Computed values

DFT-r2SCAN gives Mn$_2$Fe$_5$Al (space group #123) a cell volume V (8 atoms) of 97.44 Å³.
DFT-PBE predicts that Ba$_3$BiI$_3$ (space group #221) has a cell volume V of 356.2 Å³ and a number of atoms in the cell of 7.
DFT-r2SCAN predicts that FeCr$_3$S$_6$ (space group #148) has a cell volume V (hexagonal axes, 30 atoms) of 527.7 Å³ and a volume per atom of 17.59 Å³.
r2SCAN+U+rVV10 gives manganic fluoride (space group #13) a cell volume V of 172.3 Å³ and a number of formula units Z of 4.
EAM (force field) predicts that Fe$_5$Pt$_4$Ni (space group #47) has a cell volume V (Z = 1) of 124.7 Å³.
DFT-r2SCAN gives NaPt$_3$AlGe (space group #44) a cell volume V (Z = 4) of 416.6 Å³.
DFT-r2SCAN predicts that Zr2PbC (space group P63/mmc) has a cell volume V of 149.4 Å³, a number of atoms in the cell of 8 and a volume per atom of 18.68 Å³.
DFT-r2SCAN gives YTaAs (space group I4/mmm) a cell volume V (Z = 4) of 244.7 Å³.